Calculated properties

MgB$_2$O$_4$ (C2/c, #15) by HSE06 -> calculated band gap E$_g$ 8.81 eV
SrCu$_2$S$_2$ (Fddd, #70) by HSE06 -> calculated band gap E$_g$ 1.93 eV
Ni$_5$Pd$_3$B$_4$ (Cm, #8) by HSEsol -> calculated band gap E$_g$ 0.00 eV
CsPbPS4 (Pnma) by r2SCAN+rVV10 -> calculated band gap E$_g$ 2.69 eV
ordered CuSr$_{0.5}$Ca$_{0.5}$MgSiN$_3$ (C2, #5) by r2SCAN+rVV10 -> calculated band gap E$_g$ 1.87 eV
Rb$_3$SeF$_7$ (P4/mbm, #127) by HSE06 -> calculated band gap E$_g$ 5.73 eV
rhombohedral KNbO3 (R3m) by r2SCANh -> calculated band gap E$_g$ 3.49 eV
BAl$_4$Sb$_5$ (Cm, #8) by HSE06 -> calculated band gap E$_g$ 0.95 eV
HfTiNb4O8N4 (Pc) by HSE06 -> calculated band gap E$_g$ 2.97 eV
ZnIn$_2$Se$_2$S$_2$ (C2, #5) by HSE06 -> calculated band gap E$_g$ 2.14 eV
Na2AcLuTe4 (P2/m) by HSE06 -> calculated band gap E$_g$ 2.12 eV
C$_7$H$_6$FN$_3$O$_4$S$_2$ (P1, #1), (001) plane strained biaxially by +1.2% by HSE06+D3 -> calculated band gap E$_g$ 4.67 eV
monoclinic RbPuI4 (C2/m, No. 12) by HSE06 -> calculated band gap E$_g$ 2.44 eV
CoIBr (I2$_1$2$_1$2$_1$, #24) by r2SCAN+U -> calculated band gap E$_g$ 2.60 eV
ordered SbGaS$_{0.5}$Se$_{2.5}$ (Cm, #8) by SCAN+rVV10 -> calculated band gap E$_g$ 0.41 eV
Fe$_6$GaGe$_2$ (P$\bar{6}$2m, #189) by r2SCAN (remark: doubtful: it relaxed to a cell whose proportions differ from the given one's by over 8%) -> calculated band gap E$_g$ 0.00 eV
CuPt$_4$ (I4/m, #87) by PBEsol+SOC -> calculated band gap E$_g$ 0.00 eV
Ag3Au3Nb2Te8 (R3m) by HSE06 -> calculated band gap E$_g$ 1.58 eV
SrZnAsH (P4/nmm, #129) by HSE06 -> calculated band gap E$_g$ 1.38 eV
TiSn$_2$NbSe$_8$ (P3m1, #156), (0001) plane strained biaxially by -1% by r2SCAN+rVV10 -> calculated band gap E$_g$ 0.00 eV
ordered Mg$_{0.5}$Cd$_{0.5}$Te (P$\bar{4}$m2, #115) by HSE06 -> calculated band gap E$_g$ 2.37 eV
CaCeAc$_2$P$_4$ (P2/m, #10) by HSE06 -> calculated band gap E$_g$ 0.41 eV
Lu$_2$O$_2$Cl$_5$ (Cmmm, #65) by LDA+U -> calculated band gap E$_g$ 0.00 eV
ordered V$_3$As$_{0.5}$P$_{0.5}$ (Pm$\bar{3}$, #200) by r2SCAN -> calculated band gap E$_g$ 0.00 eV